Simulation summary

triclinic LuBiB15C11N15H26Te3 [No. 1]
functional: r2SCAN with spin-orbit coupling
spin splitting at the conduction edge in r2SCAN: 108 meV
linear coefficient of the conduction edge's spin splitting in r2SCAN: 1.67 eV Å
share of Rashba's pattern in the conduction edge's spins in r2SCAN: 100 %
share of the conduction edge's spins on one axis in r2SCAN: 53 %
overall share of the conduction edge's spins on one axis in r2SCAN: 53 %
valley splitting of the valence edge in r2SCAN: 0.000 meV